Computed values

Compound, Space group, Functional, Remark, Result
trigonal Cu2SnP2, "P-3m1, #164", SevenNet-0 (machine-learned potential), -, conventional cell volume 86.26 Å³; number of atoms in the cell 5
tetragonal Pt4In3Sn, "I4/mmm, #139", HSE06, -, unit-cell volume (16 atoms) 285.5 Å³
hcp Au, -, EAM (force field), -, conventional cell volume (2 atoms) 33.66 Å³
Ca5PdAg4, P4/mmm, PET-OMAD-S (machine-learned potential), -, unit-cell volume (10 atoms) 234.4 Å³
cubic Sc2Os2O7, "Fd-3m, #227", PBEsol, doubtful, conventional cell volume (Z = 8) 954.6 Å³
rhombohedral Sb2MnFeO6, "R3, #146", PBEsol, -, unit-cell volume (hexagonal axes) 360.6 Å³; number of atoms in the cell 30
1T-NiTe2, P-3m1, HSE06, -, cell volume V (Z = 1) 68.24 Å³; volume per atom 22.75 Å³
L12 NbRh3, -, PET-OMAD-S (machine-learned potential), -, conventional cell volume 56.79 Å³; number of formula units Z 1
YNiAl4, Cmcm, PBE, -, unit cell volume (24 atoms) 415.9 Å³
rhombohedral Li3Sc5Se8, "R-3m, #166", r2SCAN, -, "cell volume (hexagonal axes, Z = 3) 973.4 Å³"
Ba2SrNa, P4mm, PBEsol, -, volume of the unit cell (Z = 1) 209.5 Å³
orthorhombic Mg2Zn2SiGeO8, "Imm2, #44", MACE-MPA-0 (machine-learned potential), -, unit cell volume 289.6 Å³; number of formula units Z 2
tetragonal CsSnCl3, "I4/mcm, #140", HSE06, -, cell volume 695.7 Å³; number of atoms in the cell 20
cubic PtPdSi, "F-43m, #216", PET-OMAD-S (machine-learned potential), -, unit cell volume (Z = 4) 181.1 Å³
TaSi2, Cmcm, PBEsol, -, unit-cell volume (12 atoms) 176.8 Å³
rhombohedral Ge3InGaTe6, "R3m, #160", LDA, -, "conventional cell volume (hexagonal axes, Z = 3) 880.0 Å³"
ZrNb2TaSi8, C222, PBE, -, conventional cell volume 364.1 Å³; number of atoms in the cell 24
rhombohedral Pd3PtAl3Si, "R3, #146", r2SCAN, -, unit-cell volume (hexagonal axes) 342.2 Å³; number of formula units Z 3
tetragonal Sn5MgS6, "P4mm, #99", r2SCAN+rVV10, -, unit cell volume (Z = 1) 299.8 Å³
cubic VZn3, "Pm-3m, #221", MACE-MPA-0 (machine-learned potential), -, unit cell volume (Z = 1) 56.19 Å³
Ag2Ru5, I4/mmm, r2SCAN+SOC, -, unit cell volume 204.1 Å³; number of atoms in the cell 14
monoclinic SiSBr2, "C2/c, #15", HSEsol, -, unit cell volume 1054 Å³; number of formula units Z 8
orthorhombic HfGa2, "Cmmm, #65", PET-OMat-S (machine-learned potential), -, volume of the conventional unit cell 212.1 Å³; number of formula units Z 4; volume per atom 17.67 Å³
orthorhombic Hf2TaC3, "Immm, #71", PET-OMAD-S (machine-learned potential), -, unit cell volume (Z = 2) 140.7 Å³